DFT results

r2SCAN with HSE06 band edges run on MgO (Fm-3m), interstitial Pt (remark: further charges may be stable) finished: charge-state transition level (4+/2+) referenced to the VBM = 0.65 eV, charge-state transition level (4+/2+) under the CBM = 5.89 eV, charge-state transition level (2+/+) referenced to the VBM = 2.45 eV, charge-state transition level (2+/+) under the CBM = 4.09 eV, charge-state transition level (+/0) referenced to the VBM = 2.79 eV, charge-state transition level (+/0) under the CBM = 3.76 eV
r2SCAN+rVV10 run on amorphous (In2O3)0.615(ZnO)0.291(Al2O3)0.094 (remark: a learned potential made the glass) finished: density ρ = 6.35 g/cm^3
r2SCAN meta-GGA run on CaAu2Sb (Fm-3m, No. 225), 121Sb Mössbauer effect finished: Sb Mössbauer isomer shift with respect to InSb = -1.90 mm/s, Sb quadrupole coupling constant = 0.00 mm/s
r2SCAN meta-GGA run on YPdAg (Cmcm) finished: interband contribution to ε_2 at 0.5 eV = 93, interband contribution to ε_2 at 0.75 eV = 59, interband contribution to ε_2 at 1 eV = 31, interband contribution to ε_2 at 1.25 eV = 20, interband contribution to ε_2 at 1.5 eV = 15, interband contribution to ε_2 at 2 eV = 9.0
r2SCAN meta-GGA run on YTiCo11 (Imm2, No. 44) finished: site-projected magnetic moment of Y = -0.24 μ_B, site-projected magnetic moment of Ti = -0.58 μ_B
r2SCAN+rVV10 run on Y3Ag3Bi4 (I-43d) finished: bulk/shear modulus ratio = 2.04, v_l = 3.56 km s⁻¹, transverse acoustic velocity = 1.94 km s⁻¹, Debye-averaged speed of sound = 2.16 km s⁻¹, Debye temperature T_D = 218 K, minimum lattice thermal conductivity κ_min = 0.48 W/(m·K)
HSE06 hybrid DFT run on Bi2TeS2 (R3m, No. 160), Te on the Bi site, site 3a: 0 0 0 finished: charge-state transition level (+/0) referenced to the VBM = 1.16 eV, charge-state transition level (+/0) under the CBM = 0.00 eV
r2SCAN meta-GGA run on Ti2B2C (Cmcm, No. 63) finished: net magnetic moment μ = 0.0 μB per atom
r2SCAN+rVV10 run on rhombohedral Y2C (0001)/cubic SrTl (111) finished: work of interfacial separation = 1.70 J m⁻², minimum distance across the interface d_min = 3.06 angstrom, work function of Y2C minus that of SrTl = 0.34 eV
r2SCAN meta-GGA run on Ta4NiGa (I422) finished: shortest Ni–Ga distance = 2.49 angstrom, shortest Ta–Ni distance = 2.66 angstrom
r2SCAN+D3(BJ) run on Zr3S2Se4 (P-3m1), +1% biaxial strain in the (0001) plane finished: lowest q = 0 optical phonon frequency ν_opt (minus sign if imaginary) = 21.06 cm⁻¹
r2SCAN meta-GGA run on PtGe2 on AlN(000-1) finished: interfacial energy = 1.61 J m⁻²
r2SCAN meta-GGA run on BaBeUS4 (P21/m, No. 11) finished: magnetisation μ_0M = 0.14 T
r2SCAN meta-GGA run on Sc4Rh3Au (Pmmm, No. 47) finished: stiffness coefficient c11 = 214 GPa, stiffness coefficient c12 = 103 GPa, stiffness coefficient c13 = 106 GPa, stiffness coefficient c22 = 213 GPa, stiffness coefficient c23 = 98.7 GPa, stiffness coefficient c33 = 216 GPa
r2SCAN+rVV10 run on C2H6BF4N5 (P-1, No. 2) finished: formation energy relative to the convex hull = 81 meV per atom, E_coh = 4.57 eV/atom, density ρ = 1.93 g/cm^3
PET-OMat-S (machine-learned potential) run on SrCaNI (P-3m1, No. 164) finished: Θ_D (elastic) = 282.8 K
r2SCAN meta-GGA run on NbW4Mo5 (P4/mmm), -2% uniaxial strain along [001] finished: mean ε_trans = 0.482 %
HSE06 hybrid DFT run on TiSn2PtSe8 (P3m1, No. 156), neutral Se-site vacancy (site 7 of 8), 36-atom host supercell finished: computed max. energy gap near E_F = 0.440 eV, computed E_gap (HOMO-LUMO) = 0.440 eV
r2SCAN meta-GGA run on PdS (P42/mmc) finished: heat of formation = -0.5 eV/atom [experiment: PdS (P42/m): formation enthalpy -75 kJ/mol]
HSE06 hybrid DFT run on BaIr2Cu (R3m) finished: DOS near E_F (about ±0.2 eV) = 0.741 states/eV per atom, mean carrier speed at the Fermi energy = 3.202 10⁵ m/s
CCSD(T) embedded in RPA+ run on cuprite Cu2O, H diffusing interstitially, q = -1 (remark: The lowest form's or the saddle's largest moves, in the smaller cell and then in HSE06, add up to over 0.8 Å, so HSE06's value is less sure; this method missed its lab check) finished: energy barrier for migration in three dimensions = 0.20 eV
HSE06 hybrid DFT run on AuScS2 (R-3m) finished: computed smallest direct gap = 3.11 eV, computed E_g (with SOC) = 2.01 eV, computed lowest direct bandgap including spin-orbit interaction = 2.97 eV
r2SCAN+U+rVV10 shifted to the HSE06 gap run on FeCrO2F2 (Pmm2, No. 25) finished: static refractive index n(0) = 1.94, high-frequency relative permittivity = 3.77, n at 589 nm = 2.00, birefringence Δn at long wavelengths = 0.228, birefringence value (Δn) at λ = 589 nm = 0.266, Abbe coefficient = 22
r2SCAN meta-GGA run on La3ScAl8 (R3m, No. 160) finished: shear modulus G = 47.2 GPa, Young's modulus E = 117 GPa, ν = 0.24, density ρ = 4.39 g/cm^3, bulk modulus = 74.0 GPa, universal elastic anisotropy index = 0.13